| Formula | Space group | Theory | Isochoric specific heat at 298 K [J/(g K)] |
|---|---|---|---|
| BaLi$_2$SiSe$_4$ | I-42m, no. 121 | r2SCAN+rVV10 | 0.367 |